Calculated properties

compound & symmetry & case & method & lattice thermal conductivity along the c axis at 300 K (BTE, r2SCAN) [W/m·K] \\
\hline
KAg₃Sn₄Si₆As₁₂ & #160 & temperature: 300 & r²SCAN+rVV10 & 0.93 \\